DFT results

We ran SevenNet-0 (machine-learned potential) on TaWTi (space group Amm2, orthorhombic) and found that its cell volume V is 202.7 Å³ and its number of formula units Z is 4.
When BaPdH (space group Cmcm) is calculated with DFT (r2SCAN), the cell volume V (12 atoms) is 281.5 Å³.
We ran PBE+D3(BJ) on W2MoS3Se3 (space group Cm, monoclinic) and found that its cell volume V is 333.6 Å³ and its number of formula units Z is 2.
When CrVS3 (space group R-3, rhombohedral) is calculated with DFT (r2SCAN), the cell volume V (hexagonal axes) is 519.6 Å³ and the number of atoms in the cell is 30.
When HfTa2NbC4 (space group P2/m, monoclinic) is calculated with PET-OMAD-S (machine-learned potential), the cell volume V (8 atoms) is 89.89 Å³.
We ran DFT (r2SCAN) on Ir4GeSi (space group P4/mmm, tetragonal) and found that its cell volume V (6 atoms) is 91.42 Å³.
We ran DFT (r2SCAN) on BaNb2O4 (space group P63/mmc, hexagonal) and found that its cell volume V (28 atoms) is 402.6 Å³.
We ran DFT (r2SCAN) on CaYAu5Ga2 (space group P4/mmm, tetragonal) and found that its cell volume V is 177.5 Å³, its number of atoms in the cell is 9 and its volume per atom is 19.72 Å³.
We ran mBEEF on IrAgCu2Al4 (space group Cmm2, orthorhombic) and found that its cell volume V is 219.5 Å³ and its number of atoms in the cell is 16.
When K2Cu8S7 (space group P3m1, trigonal) is calculated with DFT (r2SCAN), the cell volume V (Z = 1) is 304.0 Å³.
When SiPOF5 (space group Cm, monoclinic) is calculated with HSE06+D3, the cell volume V (16 atoms) is 260.3 Å³.
We ran DFT (r2SCAN) on CaInF3 (space group R3m, rhombohedral) and found that its cell volume V (hexagonal axes) is 263.6 Å³, its number of formula units Z is 3 and its volume per atom is 17.57 Å³.
We ran DFT-PBEsol on SnSi2 (space group Fddd, orthorhombic) and found that its cell volume V (Z = 8) is 585.5 Å³.
We ran HSEsol on MnP-type molybdenum monoarsenide and found that its cell volume V is 124.5 Å³ and its number of atoms in the cell is 8.
When C14 SrMg2 is calculated with MACE-MPA-0 (machine-learned potential), the cell volume V (Z = 4) is 377.9 Å³.
We ran SevenNet-0 (machine-learned potential) on Cu3Zr2Zn (space group P-3m1, trigonal) and found that its cell volume V is 95.79 Å³ and its number of formula units Z is 1.
When ErNi2ScO5 (space group P-1) is calculated with r2SCAN+U, the cell volume V (72 atoms) is 764.6 Å³.
We ran DFT-PBEsol on Ni3Rh5 (space group Cmmm, orthorhombic) and found that its cell volume V is 199.8 Å³ and its number of atoms in the cell is 16.
When zinc blende boron phosphide (space group F-43m, cubic) is calculated with DFT (r2SCAN), the cell volume V (8 atoms) is 93.36 Å³.
We ran vdW-DF-C09 on B20 PtAl (space group P213, cubic) and found that its cell volume V is 117.4 Å³ and its number of atoms in the cell is 8.
When GaBPAs (space group R3m, rhombohedral) is calculated with DFT (r2SCAN), the cell volume V (hexagonal axes) is 203.2 Å³ and the number of atoms in the cell is 12.
We ran DFT-PBEsol on TlCu4S3 (space group P4/mmm, tetragonal) and found that its cell volume V is 133.9 Å³ and its number of atoms in the cell is 8.
When lanthanum diantimonide (space group P4/nmm, tetragonal) is calculated with MACE-MPA-0 (machine-learned potential), the cell volume V (Z = 2) is 185.9 Å³.
When Cd9InSb2 (space group P-3m1, trigonal) is calculated with hybrid DFT (HSE06), the cell volume V is 290.9 Å³ and the number of formula units Z is 1.